{"formula": "Nb2In2C", "sg": "P-3m1", "xc": "DFT-r2SCAN", "unit cell volume [Å³]": 87.65, "number of formula units Z": 1, "volume per atom [Å³]": 17.53}
{"formula": "K2ThSb2", "sg": "P-3m1", "xc": "r²SCAN+rVV10", "unit cell volume [Å³]": 185.4, "number of formula units Z": 1}
{"formula": "ordered Sn₀.₅Si₀.₅C₂", "sg": "P1", "xc": "DFT-PBEsol", "remark": "doubtful: the cells may differ in a second way, such as a distortion that only some of them made, so their differences needn't come from the stated change", "unit cell volume (6 atoms) [Å³]": 66.80, "volume per atom [Å³]": 11.13}
{"formula": "KZnPS₄", "sg": "I222", "xc": "r²SCAN+rVV10", "unit cell volume [Å³]": 346.6, "number of formula units Z": 2}
{"formula": "SrAu₂GeO₄", "sg": "I222", "xc": "SevenNet-l3i5 (machine-learned potential)", "unit cell volume (16 atoms) [Å³]": 281.6}
{"formula": "La₂RhSe", "sg": "R3̄m", "xc": "DFT (LDA)", "unit cell volume (hexagonal axes, Z = 3) [Å³]": 312.0, "volume per atom [Å³]": 26.00}
{"formula": "Hf₂CrIn", "sg": "P4/mmm", "xc": "HSE03+SOC", "unit cell volume (4 atoms) [Å³]": 76.40}
{"formula": "Cs₂MgI₂Cl₂", "sg": "I4/mmm", "xc": "DFT-r2SCAN", "unit cell volume (Z = 2) [Å³]": 524.3}